First-principles data

| compound | space group | theory | result |
|---|---|---|---|
| Zn₂HgCd₅Se₈ | P3m1, trigonal | r²SCAN | volume of the unit cell 438.2 Å³; number of formula units Z 1 |
| Ni₄Li₂AsP₃ | Amm2, orthorhombic | PET-OMat-S (machine-learned potential) | volume of the unit cell 272.7 Å³; number of formula units Z 2 |
| GaAl2NP2 | Imm2 | MACE-MPA-0 (machine-learned potential) | volume of the unit cell 205.0 Å³; number of formula units Z 2; volume per atom 17.08 Å³ |
| PrRe2B2 | Fddd | r²SCAN | volume of the unit cell 622.8 Å³; number of formula units Z 8 |
| SbNO | I212121 | PBEsol | volume of the unit cell 239.7 Å³; number of formula units Z 4 |
| VCrCoO₇ | P1, triclinic | r²SCAN | volume of the unit cell 119.7 Å³; number of formula units Z 1 |
| Hg₃Pd₄ | Immm, orthorhombic | PBEsol | volume of the unit cell (14 atoms) 232.5 Å³; volume per atom 16.61 Å³ |
| HgNa₈Te₄ | P4/mmm, tetragonal | r²SCAN+rVV10 | volume of the unit cell (Z = 1) 393.0 Å³ |